Calculated properties

ErSi2 in P6/mmm, hexagonal by r²SCAN+rVV10 -> unit cell volume 54.99 Å³, number of atoms in the cell 3
Ti5TaCo6 in Cmmm, orthorhombic by PET-OMat-S (machine-learned potential) -> unit cell volume (24 atoms) 324.5 Å³, volume per atom 13.52 Å³
TiNbSi4 in P21/m, monoclinic by PET-MAD-S 1.6 (machine-learned potential) -> unit cell volume (12 atoms) 173.0 Å³
Zn8SO7 in P3m1, trigonal by PET-MAD-S 1.6 (machine-learned potential) -> unit cell volume (16 atoms) 201.6 Å³, volume per atom 12.60 Å³